P2TeSe6 [R3], holes; r2SCAN+SOC (remark: The undoped crystal's own electrons and holes change the coefficient by 10 μV/K or more up to 10¹⁸ per cm³ at 900 K, and the second set's often at heavier doping and lower temperature too. Those values hang on the gap, and on giving electrons and holes the same relaxation time. r2SCAN usually makes a gap too narrow. HSE06 gives these bands a gap of 1.58 eV); Seebeck coefficient at 900 K (doping 1e+18 per cm³) 721 μV/K; Seebeck coefficient at 900 K (doping 1e+19 per cm³) 565 μV/K; Seebeck coefficient at 900 K (doping 1e+20 per cm³) 368 μV/K; Seebeck coefficient at 900 K (doping 1e+21 per cm³) 168 μV/K
triclinic CaGe2O5; r2SCAN; lattice thermal conductivity in its best direction at 300 K by the Boltzmann equation in r2SCAN 9.03 W/(m K)
Mg2Al2S3Te2 [P-3m1]; rVV10; formation energy -1.08 eV/atom
Ta3GaC2 [P6_3/mmc]; r2SCAN+SOC; formation energy -0.67 eV/atom
Hf3TiSb2P2 [P3m1]; r2SCAN; nearest neighbours (Ti–P) 2.48 Å; nearest neighbours (Hf–P) 2.57 Å; nearest neighbours (Ti–Sb) 2.83 Å; nearest neighbours (Hf–Sb) 2.92 Å
CaCu8Zn4 [I4/mmm]; r2SCAN; states at the Fermi level 0.34 per eV per atom
Nd2O2(O2) [C2/m]; HSE06 (remark: 4f levels left out); theoretical least direct gap 5.48 eV
NaHF2 [Pnnm]; r2SCAN; rms displacement at 298 K (Na, a) 0.134 Å; rms displacement at 298 K (Na, b) 0.133 Å; rms displacement at 298 K (Na, c) 0.136 Å; rms displacement at 298 K (H, a) 0.162 Å; rms displacement at 298 K (H, b) 0.166 Å; rms displacement at 298 K (H, c) 0.172 Å
AlH5 [P2/m]; r2SCAN+rVV10; electron mass within layers 0.28 m_e; electron density of states mass 0.91 m_e; effective density of conduction states at 300 K 2.2e+19 per cm³; distance to the next conduction band 2.48 eV; hole mass 0.78 m_e; hole mass within layers 0.53 m_e
Sr7Hf(BO3)6 [R-3], Si on B's site, in the growth that favours it most; r2SCAN with HSE06 band edges; formation energy with Fermi level in mid gap 0.43 eV
MgNbRuIn [F-43m]; r2SCAN; bulk modulus 152 GPa
CsNpSeS [P-3m1]; r2SCAN+rVV10; other spins edge below the valence band top 2.07 eV; other spins edge above the conduction band bottom 0.44 eV
CaZr4N5 [Immm]; r2SCAN; permittivity at 633 nm (ε1) -6.5; permittivity at 633 nm (ε2) 2.2
Zr2CuB2 [Cmmm]; r2SCAN; formation energy -0.65 eV/atom
WO3 [P21/c], holes; r2SCAN+SOC; Seebeck coefficient at 300 K (doping 1e+18 per cm³) 718 μV/K; Seebeck coefficient at 300 K (doping 1e+19 per cm³) 520 μV/K; Seebeck coefficient at 300 K (doping 1e+20 per cm³) 322 μV/K; Seebeck coefficient at 300 K (doping 1e+21 per cm³) 136 μV/K
Pb2MgTeO6 [C2/m]; r2SCAN+U; magnetic moment 0.00 μB/atom
P63/mmc BN(0001) on R-3 MgPdF6(0001); r2SCAN+rVV10; work of separation 0.457 J/m²; shortest distance across 2.69 Å; interface dipole -2.34 eV
SrCuTeO5 [C2/c]; r2SCAN; electron density of states mass 6.1 m_e; effective density of conduction states at 300 K 3.8e+20 per cm³; distance to the next conduction band of its spin 0.00 eV; hole mass 7.2 m_e; hole density of states mass 8.7 m_e; effective density of valence states at 300 K 6.4e+20 per cm³
Rb4Hg3F10 [I4/mmm]; r2SCAN; bulk modulus 48 GPa
NaBaAgGeS4 [I-4]; HSE06; theoretical least direct gap 2.73 eV; theoretical band gap with spin-orbit coupling 2.71 eV
La3CTe [Pnma]; r2SCAN+rVV10; mean Bader basin volume (La) 26.4 Å³; mean Bader basin volume (C) 19.4 Å³; mean Bader basin volume (Te) 39.7 Å³
germanium-tellurium-selenium glass (27 at.% Ge, 28 at.% Te and 45 at.% Se); r2SCAN with HSE06's shift (remark: a learned potential made the glass; this method failed a lab check: Tauc gap, between like materials); theoretical Tauc gap 1.177 eV
SrCuZn [P-6m2]; r2SCAN; formation energy -0.14 eV/atom
Sr6Ni5O15 [R32]; r2SCAN+U; nearest neighbours (Ni–O) 1.82 Å; nearest neighbours (Sr–O) 2.43 Å
C26H18Se2 [P-1]; rVV10 (remark: doubtful: the cell isn't fully relaxed); lowest optical phonon at the zone centre (negative if imaginary) 29.65 cm⁻¹
Cd8Sn4Ge3SiP16 [I-4]; r2SCANh; formation energy -0.20 eV/atom
La2Rh3GeSi4 [P-4m2]; r2SCAN; mean Bader basin volume (La) 20.2 Å³; mean Bader basin volume (Rh) 20.5 Å³; mean Bader basin volume (Ge) 18.4 Å³; mean Bader basin volume (Si) 14.8 Å³
rocksalt calcium telluride [Fm-3m], (210) facet, top layer CaTe, then CaTe; r2SCAN+rVV10; surface energy 0.67 J/m2
BiCuS3 [Pnma]; r2SCAN; shear modulus 21.4 GPa; Young's modulus 54.8 GPa; Poisson ratio 0.28; density 5.40 g/cm³; hydrostatic bulk modulus 38.9 GPa; universal anisotropy index 1.5
Mg4Pd5Au [P4/mmm]; r2SCAN; reflectance (450 nm) 54 %; reflectance (550 nm) 61 %; reflectance (633 nm) 66 %; reflectance (650 nm) 66 %
Mg8Cu8GaSn7 [F-43m]; r2SCAN; formation energy -0.17 eV/atom
VGa [P2_1/m]; r2SCAN (remark: The state that began with all its spins parallel has lost its moments, and lies 120 meV per spin above this order in r2SCAN, which is far less than parallel spins do in the model. So its spins don't follow the model, and none of these values can be relied on); Neel temperature 1950 K; mean field temperature 2600 K; Curie Weiss temperature -1880 K; magnon bandwidth 781 meV; fastest magnon speed 230 km/s; slowest magnon speed 170 km/s